Q: What does DFT-HSE06 give for SrPt3In2 (space group P6/mmm)?
A: The unit cell volume (6 atoms) is 125.8 Å³.

Task: estimate the DFT-PBE result for ZrNbAg2 (space group Amm2).
Answer: unit cell volume 150.9 Å³ and number of formula units Z 2

Q: What does r2SCAN+U give for Ba7Cu24ScO32 (space group Cm)?
A: The unit cell volume (Z = 2) is 1856 Å³.

Task: estimate the PBE+D3(BJ) result for Sr3Fe2O5Cl2 (space group I4/mmm).
Answer: unit cell volume 364.6 Å³ and number of atoms in the cell 24

Task: estimate the DFT-r2SCAN result for BaPtSn3 (space group I4mm).
Answer: unit cell volume (Z = 2) 271.9 Å³

Task: estimate the DFT-r2SCAN result for CaMn2O4 (space group Pbcm).
Answer: unit cell volume 303.8 Å³ and number of atoms in the cell 28

Q: What does DFT-r2SCAN give for Ti3MoGa2 (space group Cmmm)?
A: The unit cell volume is 187.1 Å³ and the number of atoms in the cell is 12.

Q: What does DFT-PBEsol give for Nb3Ta2Mo4 (space group P-3m1)?
A: The unit cell volume (9 atoms) is 147.7 Å³.

Task: estimate the DFT-PBEsol result for Mg2Pd3Pb (space group C2/m).
Answer: unit cell volume (Z = 2) 201.5 Å³

Task: estimate the DFT-r2SCAN result for Rb6ZnTl6Sn6 (space group R-3).
Answer: unit cell volume (hexagonal axes, 57 atoms) 2151 Å³ and volume per atom 37.74 Å³

Q: What does DFT (LDA) give for Sc3AlC (space group P63/mmc)?
A: The unit cell volume (10 atoms) is 174.8 Å³.

Q: What does r2SCAN+rVV10 give for KTlSr2Br6 (space group R3)?
A: The unit cell volume (hexagonal axes) is 1136 Å³, the number of atoms in the cell is 30 and the volume per atom is 37.86 Å³.